{"compound": "CuAl", "space_group": "Pm", "method": "DFT-r2SCAN", "average nearest-neighbor distance at the 12-coordinate Cu site [Å]": 2.646}